First-principles data

Al2 La1 Pt3 (Cmcm); DFT-r2SCAN; energy above hull: 31 meV/atom; cohesive energy: 5.85 eV/atom; states at Fermi level: 0.51 per eV per atom; unenhanced Sommerfeld coefficient: 7.14 mJ/(mol K²); density: 11.4 g/cm³; formation energy with spin-orbit coupling: -1.128 eV/atom
Ag1 Au1 Cu1 Zn2 (Cmcm); DFT-r2SCAN; energy above hull: 36 meV/atom; cohesive energy: 2.74 eV/atom; states at Fermi level: 0.24 per eV per atom; unenhanced Sommerfeld coefficient: 2.85 mJ/(mol K²); density: 11.23 g/cm³; formation energy with spin-orbit coupling: -0.118 eV/atom
In1 N1 Y3 (Pm-3m); DFT-r2SCAN; energy above hull: 0.0 meV/atom; cohesive energy: 5.09 eV/atom; states at Fermi level: 0.40 per eV per atom; unenhanced Sommerfeld coefficient: 4.65 mJ/(mol K²); density: 5.90 g/cm³
Ir2 Mg3 Y4 (P2/m); DFT-r2SCAN; energy above hull: 42 meV/atom; cohesive energy: 4.47 eV/atom; states at Fermi level: 0.71 per eV per atom; unenhanced Sommerfeld coefficient: 15.12 mJ/(mol K²); density: 5.99 g/cm³; formation energy with spin-orbit coupling: -0.479 eV/atom
Bi1 Br8 Na2 Pb1 (P2/m); r2SCAN+rVV10; energy above hull: 77 meV/atom; cohesive energy: 2.71 eV/atom; states at Fermi level: 0.28 per eV per atom; unenhanced Sommerfeld coefficient: 8.0 mJ/(mol K²); density: 4.72 g/cm³; formation energy with spin-orbit coupling: -1.010 eV/atom
Cu2 Ga4 Hf3 (Cm); DFT-r2SCAN; energy above hull: 19 meV/atom; cohesive energy: 4.71 eV/atom; states at Fermi level: 0.42 per eV per atom; unenhanced Sommerfeld coefficient: 8.82 mJ/(mol K²); density: 10.72 g/cm³; formation energy with spin-orbit coupling: -0.461 eV/atom
Al1 Co1 Hf1 Rh1 (F-43m); DFT-r2SCAN; energy above hull: 1 meV/atom; cohesive energy: 5.85 eV/atom; states at Fermi level: 0.28 per eV per atom; unenhanced Sommerfeld coefficient: 2.68 mJ/(mol K²); density: 10.41 g/cm³; formation energy with spin-orbit coupling: -0.826 eV/atom
B2 Ce3 Ir2 N3 (I4/mmm); DFT-r2SCAN; energy above hull: 11 meV/atom; cohesive energy: 6.63 eV/atom; states at Fermi level: 0.54 per eV per atom; unenhanced Sommerfeld coefficient: 12.7 mJ/(mol K²); density: 10.04 g/cm³; formation energy with spin-orbit coupling: -1.337 eV/atom
Ca2Cu2Zn (Immm); DFT-r2SCAN; energy above hull: 2 meV/atom; cohesive energy: 2.86 eV/atom; states at Fermi level: 0.57 per eV per atom; unenhanced Sommerfeld coefficient: 6.75 mJ/(mol K²); density: 4.38 g/cm³
Ca1 Rh2 Zn3 (P6/mmm); DFT-r2SCAN; energy above hull: 41 meV/atom; cohesive energy: 3.39 eV/atom; states at Fermi level: 0.34 per eV per atom; unenhanced Sommerfeld coefficient: 4.74 mJ/(mol K²); density: 7.26 g/cm³
MgCrSn4 (I4/mcm); DFT-r2SCAN; energy above hull: 108 meV/atom; cohesive energy: 3.00 eV/atom; states at Fermi level: 0.51 per eV per atom; unenhanced Sommerfeld coefficient: 7.20 mJ/(mol K²); density: 6.56 g/cm³; formation energy with spin-orbit coupling: 0.045 eV/atom
Ca2 Cu1 P3 Pt4 (P-4m2); DFT-r2SCAN; energy above hull: 119 meV/atom; cohesive energy: 4.95 eV/atom; states at Fermi level: 0.41 per eV per atom; unenhanced Sommerfeld coefficient: 9.6 mJ/(mol K²); density: 9.88 g/cm³; formation energy with spin-orbit coupling: -0.838 eV/atom
Au5 Cu1 Si1 (P4/mmm); DFT-r2SCAN; energy above hull: 33 meV/atom; cohesive energy: 3.67 eV/atom; states at Fermi level: 0.29 per eV per atom; unenhanced Sommerfeld coefficient: 4.83 mJ/(mol K²); density: 15.17 g/cm³; formation energy with spin-orbit coupling: -0.010 eV/atom
Ge4 Ir3 Pt1 Y2 (P-4m2); DFT-r2SCAN; energy above hull: 34 meV/atom; cohesive energy: 5.93 eV/atom; states at Fermi level: 0.34 per eV per atom; unenhanced Sommerfeld coefficient: 8.0 mJ/(mol K²); density: 11.55 g/cm³; formation energy with spin-orbit coupling: -0.831 eV/atom
Bi1 Mg14 Sb1 (P-6m2); DFT-r2SCAN; energy above hull: 80 meV/atom; cohesive energy: 1.85 eV/atom; states at Fermi level: 0.33 per eV per atom; unenhanced Sommerfeld coefficient: 12.6 mJ/(mol K²); density: 3.03 g/cm³; formation energy with spin-orbit coupling: -0.045 eV/atom
Se1 Ta1 Te1 (P2_1/m); r2SCAN+rVV10; energy above hull: 47 meV/atom; cohesive energy: 5.15 eV/atom; states at Fermi level: 0.52 per eV per atom; unenhanced Sommerfeld coefficient: 3.69 mJ/(mol K²); density: 8.58 g/cm³; formation energy with spin-orbit coupling: -0.633 eV/atom